First-principles data

Compound & Functional & Volume of the unit cell [Å³] & Number of formula units Z \\
\hline
monoclinic NaSbS$_{2}$ & DFT-r2SCAN & 390.4 & 4 \\